Within HSE06, the F_O defect in modified spinel magnesium orthosilicate (site 4e at 0 0.25 0.78) is found to have an ε(+1/0) − Ev of 6.54 eV and a donor ionization energy (+1/0) of 0.10 eV. Within r2SCAN, CdZnGe2As4 [I-4] (at 300 K) is found to have an upper cut-off frequency enclosing 50% of the integrated spectral thermal conductivity κ(ω) of 34 1/cm and an upper cut-off frequency enclosing 90% of the integrated spectral thermal conductivity κ(ω) of 97 1/cm. monoclinic NiCrO4·H2O [C2/c] (at 300 K) was studied in r2SCAN+U, where its intragranular κ_lat along the a axis (grain size 100 nm) equals 3.4 W m-1 K-1, its lattice thermal conductivity along the b axis within a single 100 nm grain equals 3.2 W m-1 K-1 and its phonon thermal conductivity in the c direction inside one 100 nm grain equals 2.2 W m-1 K-1. Within optB88-vdW, trigonal W2V2Se3Te5 [P3m1] is found to have a N(E) within ~0.4 eV of EF of 0.321 states/eV per atom, a spin polarisation near the Fermi level of -23.69 % and a maximum site-projected spin moment of 1.006 μB. orthorhombic TaNbBi2 [Pmm2] (+1% biaxial strain in the (010) plane) was studied in PBEsol, where its lowest zone-center optical phonon frequency (negative if imaginary) equals 38.56 1/cm. Within r2SCAN, cubic VMoCr2 [Fm-3m] is found to have an imaginary part of the dielectric constant due to interband transitions at 3 eV of 32 and an imaginary part of the dielectric constant due to interband transitions at 5 eV of 14. An ultrathin sheet of monoclinic In3Ga3SeTe5 [Cm] (2 layers) was studied in HSE06+D3, where its energy of cleavage equals 0.19 J/m2. orthorhombic TiPt4Al [Cmmm] (+1% biaxial strain in the (001) plane) was studied in PET-MAD-S 1.6 (machine-learned potential) (remark: without LO-TO splitting), where its highest-frequency Γ mode without LO–TO splitting equals 361 1/cm. orthorhombic La2Pt3 [Fdd2] was studied in r2SCAN, where its ε1 at 633 nm equals 2.7 and its imaginary part of the dielectric constant at a wavelength of 633 nm equals 20. Within r2SCAN, Bi2OS2 [P4/nmm] (temperature: 300, carriers: holes, doping: 19) is found to have an AMSET-calculated p-type mobility at 300 K along the axis with the second-highest mobility of 195 cm2/V·s, a fraction of hole scattering due to polar phonons in the pure crystal at 300 K of 93 %, an inverse hole lifetime due to polar phonons in the impurity-free crystal at 300 K of 62.6 per ps, an AMSET-calculated mobility at 300 K for a hole concentration of 10¹⁹ cm⁻³ of 112 cm2/V·s, an AMSET-predicted p-type electrical conductivity at a carrier density of 10¹⁹ cm⁻³ and T = 300 K of 180 S/cm and a peak thermoelectric power factor (PF) for holes along the most favorable axis calculated with AMSET at 300 K of 22.0 μW/(cm K²). Within r2SCAN + SOC, electron transport in tetragonal Ca4SbAsO [I4mm] is found to have a thermoelectric power (TEP) at 900 K with doping of 1e+18 per cubic centimetre of -518 μV K⁻¹, a thermoelectric power (TEP) at 900 K with doping of 1e+19 per cubic centimetre of -323 μV K⁻¹, a thermoelectric power (TEP) at 900 K with doping of 1e+20 per cubic centimetre of -153 μV K⁻¹ and a thermoelectric power (TEP) at 900 K with doping of 1e+21 per cubic centimetre of -77 μV K⁻¹. Within r2SCAN, V2O5 [Cc] is found to have a r2SCAN Eg w/o SOC of 1.90 eV. Experimentally, V2O5 (Pmmn) has a band gap of 2.23 eV.